We ran HSE on Y on Si's site in amorphous Si2N2O (mean over sites) (remark: this method missed its lab check in oxides; a learned potential made the glass) and found that its E_t − E_V, vertical transition 0 → -1 is 2.15 eV and its E_CBM − ε_vert(0→-1) is 2.66 eV.